Fm-3m CdO(100) with a P2_1/c ZrO2(11-1) overlayer / r2SCAN+rVV10 / work of separation 1.10 J/m^2 / minimum distance across the interface d_min 2.18 Å / interface dipole potential 1.78 eV
Pm-3m BaSnO3(110) with a Cmcm Al2TiO5(010) overlayer / r2SCAN+rVV10 / work of separation 1.66 J/m^2 / minimum distance across the interface d_min 1.79 Å / interface dipole potential 1.51 eV